DFT results

formula; space group; functional; remark; result
Lu2AgCuTe4; P-4; r2SCAN+rVV10; -; "unit cell volume 218.6 Å³; number of formula units Z 1"
tetragonal Ag1 Cr2 Cu1; P4/mmm; PET-OMat-S (machine-learned potential); -; "unit cell volume (4 atoms) 52.46 Å³; volume per atom 13.11 Å³"
hexagonal Ag1 O2 Sc1; P63/mmc; MACE-MPA-0 (machine-learned potential); -; "unit cell volume 114.6 Å³; number of atoms in the cell 8"
CoN; Fm-3m; r2SCAN; -; "cell volume V 62.97 Å³; number of formula units Z 4"
tetragonal Au1 Ba1 Ga1 Ge2; I-4m2; r2SCAN; -; unit cell volume (Z = 2) 227.9 Å³
cubic Al2 Ti1; Fm-3m; PET-OMat-S (machine-learned potential); -; "volume of the unit cell 238.8 Å³; number of atoms in the cell 12; volume per atom 19.90 Å³"
RbLaO2; R-3m; LAK; -; cell volume (hexagonal axes, Z = 3) 242.4 Å³
tetragonal Ag1 Cu1 Pt1; I4mm; EAM (force field); doubtful: it relaxed to a cell whose proportions differ from the given one's by over 8%; "unit cell volume 85.68 Å³; number of formula units Z 2"
tetragonal Cs5 P5 Se12; P-4; BEEF-vdW; -; unit cell volume (44 atoms) 1620 Å³
hcp Ca; P63/mmc; OFR2; -; conventional cell volume (2 atoms) 83.08 Å³
orthorhombic ordered LaIn0.5Ga1.5Al2; Amm2; LDA; -; "unit cell volume 406.9 Å³; number of atoms in the cell 20"
tetragonal As4 Ga3 In1; P-4m2; PET-MAD-S 1.6 (machine-learned potential); -; "unit-cell volume 193.5 Å³; number of formula units Z 1"
orthorhombic Al3 As1 P1 Sb1; Imm2; WC; -; unit cell volume (Z = 2) 292.2 Å³
orthorhombic Cd2 Hg1 S3; Cmc21; r2SCAN; -; volume of the unit cell (24 atoms) 616.9 Å³
MgPd4Zn2Ga; Cmmm; r2SCAN; -; "unit cell volume (48 atoms) 693.4 Å³; volume per atom 14.45 Å³"
tetragonal Co1 Ga8 Sm2; P4/mmm; r2SCAN; -; cell volume (Z = 1) 201.1 Å³
MgAgP; Pnma; revPBE+D3; -; unit cell volume (Z = 4) 211.2 Å³
δ-Ni5Ga3; -; r2SCAN; -; "conventional cell volume 184.0 Å³; number of formula units Z 2"
tetragonal Ce1 Li1 N1 S1; P4/nmm; r2SCAN+rVV10; -; "unit cell volume (8 atoms) 130.2 Å³; volume per atom 16.27 Å³"
monoclinic Cu1 Ge2 Mg1 O6; C2/c; r2SCAN; -; "conventional cell volume 440.4 Å³; number of formula units Z 4"
cubic Ca1 F6 In1; Fm-3m; r2SCAN; -; "conventional cell volume 641.5 Å³; number of formula units Z 4; volume per atom 20.05 Å³"
rhombohedral Al4 As4 Cd1 S1; R3m; r2SCAN; -; "volume of the conventional unit cell (hexagonal axes, 30 atoms) 697.8 Å³; volume per atom 23.26 Å³"
cubic Au1 Cl6 Ga1 K2; Fm-3m; PBEsol; -; "volume of the conventional unit cell 1006 Å³; number of atoms in the cell 40"
HfPd2Al; P4/mmm; PET-OMAD-S (machine-learned potential); -; "conventional cell volume 62.80 Å³; number of atoms in the cell 4; volume per atom 15.70 Å³"